DFT results

Within r²SCAN, V2WAl in Ama2 is found to have an EFG Vzz (W) of 29.3 ×10²¹ V/m², a ηQ(W) of 0.13, an EFG Vzz (Al) of 0.55 ×10²¹ V/m², a ηQ(Al) of 0.32, a size of the Al NMR quadrupolar coupling CQ of 1.94 MHz and a highest zero-field quadrupole resonance frequency of the Al nuclei of 0.572 MHz.
Within r²SCAN, K2CaCdSb2 in P-4m2 is found to have a lowest zone-center optical phonon frequency (negative if imaginary) of 71.92 cm^-1, a lattice thermal conductivity at 300 K, averaged over x, y and z of 1.528 W m⁻¹ K⁻¹, a lattice thermal conductivity κ⊥ (normal to c) at 300 K of 1.830 W m⁻¹ K⁻¹, a κph ∥ c at 300 K of 0.924 W m⁻¹ K⁻¹ and a lattice thermal conductivity (κxx + κyy + κzz)/3 at 300 K with one isotope per element of 1.539 W m⁻¹ K⁻¹.
an YVO4(110) slab in P21/c was studied in r²SCAN, where its surface IP equals 7.5 eV.
Ag2Cr2O7 in P-1 was studied in r²SCAN, where its bulk modulus K equals 44 GPa.